formula  space group  theory  remark  result
Li$_4$CuNBr$_2$  Immm  r2SCAN  -  unit-cell volume (16 atoms) 275.4 Å³; volume per atom 17.21 Å³
MnAgF6 (manganese silver fluoride)  R-3  LDA  doubtful  volume of the unit cell (hexagonal axes) 272.6 Å³; number of atoms in the cell 24
Hf$_2$Ni$_2$GaBi  I$\bar{4}$2d  PBEsol  -  volume of the unit cell (24 atoms) 431.6 Å³; volume per atom 17.98 Å³
BN  F-43m  LDA  -  cell volume 45.95 Å³; number of atoms in the cell 8
Ta$_2$Ga$_3$Ag$_3$  P$\bar{4}$m2  LDA  -  conventional cell volume 126.5 Å³; number of formula units Z 1; volume per atom 15.81 Å³
V$_2$MoIr  Fm$\bar{3}$m  SG4  -  unit cell volume (16 atoms) 219.0 Å³
Si$_5$C$_3$Ge$_2$  Cm  PBE  -  cell volume (20 atoms) 280.9 Å³
CSi2  Imm2  LDA  -  volume of the conventional unit cell 150.2 Å³; number of atoms in the cell 12; volume per atom 12.51 Å³
Lu$_3$SeSF$_5$  R3m  r2SCAN  -  volume of the unit cell (hexagonal axes, Z = 3) 429.9 Å³; volume per atom 14.33 Å³
K$_3$Cu$_2$FeCl$_9$  C2/m  r2SCAN+U  -  conventional cell volume 706.8 Å³; number of formula units Z 2
CaPr$_2$Si$_2$  P4/mbm  r2SCAN  -  unit cell volume 266.9 Å³; number of atoms in the cell 10
MgZn2S3  Cmc21  HSEsol  -  unit cell volume (24 atoms) 487.0 Å³
MnNi$_2$Mg$_3$  P4/mmm  MACE-MPA-0 (machine-learned potential)  not the ground state  cell volume 91.95 Å³; number of atoms in the cell 6
SrBC2I  P2_1  r2SCAN  -  cell volume V 394.4 Å³; number of formula units Z 4
BaSn$_2$O$_3$  R$\bar{3}$m  r2SCAN  -  unit cell volume (hexagonal axes, Z = 3) 418.0 Å³
Mg$_2$Pt$_9$Ga  P4/mmm  r2SCAN  -  unit-cell volume (Z = 1) 180.8 Å³